Co13Fe2 [C2/m, monoclinic], (100) slab | DFT-r2SCAN | work function 4.22 eV
GaMgO4Rh [P4122, tetragonal], temp. 600 K | DFT-r2SCAN | phonon thermal conductivity in the a direction inside one 100 nm grain 6.8 W/(m·K) | lattice thermal conductivity along the b axis within a single 100 nm grain 6.8 W/(m·K) | c-axis lattice thermal conductivity of a single 100 nm grain 7.1 W/(m·K)
Sm2US5 [Pnma] | r²SCAN shifted to the HSE06 gap (remark: 4f levels left out) | calculated onset energy in excess of the band gap E_g 0.14 eV | direct absorption onset at α = 10 μm⁻¹ 2.61 eV | direct-transition absorption coefficient α(589 nm) 1.9 per μm | limiting efficiency of a 0.5-micrometre-thick solar cell based on the direct absorption spectrum 26.8 %
gallium orthovanadate (GaVO4) [Cmcm, orthorhombic], F atom occupying an O lattice site (F_O), 8f (0, 0.24, 0.03), growth conditions giving the lowest defect formation energy | r²SCAN with HSE06 band edges (remark: further charges may be stable) | defect formation energy at mid-gap 0.35 eV
As2BaO8Ru [P-3, trigonal] | DFT-r2SCAN | root-mean-square displacement of Ba along one axis at 298 K 0.117 Å | root-mean-square displacement of Ru along one axis at 298 K 0.077 Å | root-mean-square displacement of As along one axis at 298 K 0.085 Å | root-mean-square displacement of O along one axis at 298 K 0.124 Å
orthorhombic potassium metaniobate, under 5 GPa pressure | DFT-HSE06 | lattice parameter along the a axis 3.929 Å | unit-cell parameter b 5.625 Å | unit-cell edge length c 5.643 Å | ρ_calc 4.793 g/cm³ | ⟨d_NN⟩ 2.060 Å | shortest Nb–neighbor distance in the first coordination shell 1.869 Å [experimental value: KNbO3 (orthorhombic, Amm2) at ambient pressure: density = 4.621 g/cm³ (single crystal); KNbO3 (perovskite, Amm2): a = 4.007 Å (on the paper's own axes)]
Ca2CuGa6 [P-3m1, trigonal] | DFT-r2SCAN | unscreened Drude ħω_p 5.44 eV | minimum unscreened plasma energy over polarizations 4.69 eV | energy of the lowest-lying plasmon 13.60 eV | plasmonic quality factor −ε_1/ε_2 at 633 nm 0.82 | opaque-surface solar absorptance α_sol 29 % | visible light transmission (VLT) through a 10 nm film 25 %
BaAu6Ge2 [P4/mmm] | DFT-r2SCAN | B_0 80 GPa
lanthanum oxide fluoride (LaOF) [P4/nmm, tetragonal] | r²SCAN+rVV10 | net magnetic moment μ 0.00 Bohr magnetons per atom
BeCd4Te5 [R3m, rhombohedral] | DFT-r2SCAN | heat of formation -0.49 eV atom⁻¹
Sr3IrO6 [P1] | DFT-r2SCAN | electron effective mass along an axis tilted 21 degrees from [1−1−1] 35 m_0
CuGeP2 [I-42d, tetragonal], (001) biaxial strain, ε = +2% | DFT-HSE06 | calculated bandgap 0.00 eV